| Formula | Symmetry | Method | Formation energy [eV/atom] |
|---|---|---|---|
| ZrSnW2N6 | P1 | r2SCAN+rVV10 | -0.58 |